DFT results

[r2SCAN] ZnBeGe2N4 (I-4): volume of the conventional unit cell (16 atoms) = 164.6 Å³, volume per atom = 10.29 Å³
[PBEsol] ZrSn (P4/mmm): volume of the conventional unit cell = 43.26 Å³, number of atoms in the cell = 2
[r2SCAN] Ti6Mn5Rh (Immm): volume of the conventional unit cell = 329.5 Å³, number of atoms in the cell = 24
[HISS] Ti2Cu3 (I4/mmm) (remark: doubtful): volume of the conventional unit cell (Z = 2) = 140.0 Å³